Q: What does r²SCAN+U give for tetragonal BiNiRhO₆ [P4₂nm]?
A: The electron density of states mass is 4.4 m_e, the effective density of conduction states at 300 K is 2.3e+20 per cm³, the distance to the next conduction band of its spin is 0.15 eV, the hole mass is 4.9 m_e, the hole density of states mass is 10 m_e and the effective density of valence states at 300 K is 8.1e+20 per cm³.

Task: estimate the r2SCAN result for rhombohedral GdBiO₃ [R-3].
Answer: electron density of states mass 0.89 m_e, effective density of conduction states at 300 K 2.1e+19 per cm³, distance to the next conduction band of its spin 1.01 eV, hole mass 2.7 m_e, hole density of states mass 3.8 m_e and effective density of valence states at 300 K 1.8e+20 per cm³

Task: estimate the r2SCAN result for orthorhombic Mg₂GaCrN₄ [Pmn2₁].
Answer: electron density of states mass 4.4 m_e, effective density of conduction states at 300 K 2.3e+20 per cm³, distance to the next conduction band of its spin 0.00 eV, distance to the conduction bottom of the other spin 0.91 eV, hole mass 4.2 m_e and hole density of states mass 5.6 m_e

Q: What does r2SCAN give for monoclinic SrSbO₂F [P2₁/m]?
A: The electron density of states mass is 2.9 m_e, the effective density of conduction states at 300 K is 1.2e+20 per cm³, the distance to the next conduction band is 0.20 eV, the hole mass is 1.1 m_e, the hole density of states mass is 1.5 m_e and the effective density of valence states at 300 K is 4.6e+19 per cm³.

Q: What does r²SCAN+rVV10 give for triclinic C₁₅H₁₅NO₂ [P-1]?
A: The electron density of states mass is 5.1 m_e, the effective density of conduction states at 300 K is 2.9e+20 per cm³, the distance to the next conduction band is 0.12 eV, the hole mass is 14 m_e, the hole density of states mass is 10 m_e and the effective density of valence states at 300 K is 8.2e+20 per cm³.

Task: estimate the r2SCAN result for monoclinic RbGdP₄O₁₂ [P2₁/c].
Answer: electron density of states mass 45 m_e, effective density of conduction states at 300 K 7.6e+21 per cm³, distance to the next conduction band of its spin 0.00 eV, distance to the conduction bottom of the other spin 0.97 eV, hole mass 31 m_e and hole density of states mass 13 m_e

Q: What does r²SCAN+U give for triclinic Li₂Fe₂O(PO₄)₂F [P1]?
A: The electron density of states mass is 14 m_e, the effective density of conduction states at 300 K is 1.3e+21 per cm³, the distance to the next conduction band of its spin is 1.50 eV, the hole mass is 9.0 m_e, the hole density of states mass is 8.3 m_e and the effective density of valence states at 300 K is 6e+20 per cm³.

Q: What does r²SCAN+rVV10 give for trigonal RbLiCeCl₆ [P-31c]?
A: The electron density of states mass is 41 m_e, the effective density of conduction states at 300 K is 6.5e+21 per cm³, the distance to the next conduction band is 0.00 eV, the hole mass is 23 m_e, the hole density of states mass is 21 m_e and the effective density of valence states at 300 K is 2.3e+21 per cm³.

Task: estimate the r²SCAN+rVV10 result for Cu2MgSiTe4 [I-42m].
Answer: electron density of states mass 0.60 m_e, effective density of conduction states at 300 K 1.2e+19 per cm³, distance to the next conduction band 0.41 eV, hole mass 0.53 m_e, hole density of states mass 1.5 m_e and effective density of valence states at 300 K 4.5e+19 per cm³

Q: What does r2SCAN give for tetragonal Na₂BeGeSe₄ [I-4]?
A: The electron density of states mass is 1.9 m_e, the effective density of conduction states at 300 K is 6.8e+19 per cm³, the distance to the next conduction band is 1.56 eV, the hole mass is 0.66 m_e, the hole density of states mass is 0.67 m_e and the effective density of valence states at 300 K is 1.4e+19 per cm³.

Task: estimate the r2SCAN result for Tl2PbCu(NO2)6 [Fmmm].
Answer: electron density of states mass 3.5 m_e, effective density of conduction states at 300 K 1.7e+20 per cm³, distance to the next conduction band of its spin 0.94 eV, distance to the conduction bottom of the other spin 0.81 eV, hole mass 1.4 m_e and hole density of states mass 1.7 m_e

Q: What does r2SCAN give for BaAg2CrS4 [I-42m]?
A: The electron density of states mass is 3.8 m_e, the effective density of conduction states at 300 K is 1.8e+20 per cm³, the distance to the next conduction band of its spin is 0.14 eV, the hole mass is 0.80 m_e, the hole density of states mass is 0.82 m_e and the effective density of valence states at 300 K is 1.9e+19 per cm³.

Task: estimate the r²SCAN+rVV10 result for rhombohedral TlOsO₃ [R-3].
Answer: electron density of states mass 16 m_e, effective density of conduction states at 300 K 1.6e+21 per cm³, distance to the next conduction band of its spin 0.09 eV, hole mass 1.8 m_e, hole density of states mass 5.6 m_e and effective density of valence states at 300 K 3.3e+20 per cm³

Q: What does r²SCAN+rVV10 give for Rb2NiPt2Se4 [Fmmm]?
A: The electron density of states mass is 1.4 m_e, the effective density of conduction states at 300 K is 3.9e+19 per cm³, the distance to the next conduction band is 0.65 eV, the hole mass is 1.0 m_e, the hole density of states mass is 0.99 m_e and the effective density of valence states at 300 K is 2.5e+19 per cm³.

Task: estimate the r²SCAN+U result for LiSm2FeO6 [R-3].
Answer: electron density of states mass 4.7 m_e, effective density of conduction states at 300 K 2.6e+20 per cm³, distance to the next conduction band of its spin 0.09 eV, hole mass 1.6 m_e, hole density of states mass 2.0 m_e and effective density of valence states at 300 K 7e+19 per cm³

Q: What does r2SCAN give for tetragonal MgMnSe₂ [P4/mmm]?
A: The electron density of states mass is 0.39 m_e, the effective density of conduction states at 300 K is 6.2e+18 per cm³, the distance to the next conduction band of its spin is 0.14 eV, the hole mass is 0.61 m_e, the hole density of states mass is 2.1 m_e and the effective density of valence states at 300 K is 7.7e+19 per cm³.